First-principles data

Q: What does r2SCAN give for SrAu2P (I-4m2)?
A: The mean interband ε2 from 800 to 2500 nm is 4.7.

Task: estimate the r2SCAN result for CuAgAu$_3$ (No. 12).
Answer: mean interband ε2 from 800 to 2500 nm 21